According to HSE06 hybrid DFT, Zr2I3Cl3 (Amm2) has a calculated electronic band gap of 0.81 eV.
At the r2SCAN+rVV10 level, BaCuScTe<sub>2</sub>Se (Cmcm) shows a volume per atom of 27.0 Å3/atom.
According to r2SCAN meta-GGA, ruthenium-99 Mössbauer spectra of RuMo<sub>2</sub>Se<sub>4</sub> (P-1) has an average isomer shift relative to Ru metal of -0.39 mm/s.
According to LAK, Ta<sub>3</sub>Fe<sub>5</sub> (R32) has a magnetic moment per atom of 1.13 μ_B/atom.